First-principles data

HISS+SOC gives NbPt2 (I4/mmm) a cell volume (Z = 2) of 95.38 Å³.
r2SCAN predicts that AlCu (Cmcm, #63) has a conventional cell volume (Z = 4) of 106.2 Å³ and a volume per atom of 13.28 Å³.
vdW-DF3-opt2 gives Pd3V (P4/mmm, #123) a unit cell volume of 57.57 Å³ and a number of atoms in the cell of 4.
LDA gives SnGeSeTe (Cm) a volume of the unit cell of 210.3 Å³ and a number of atoms in the cell of 8.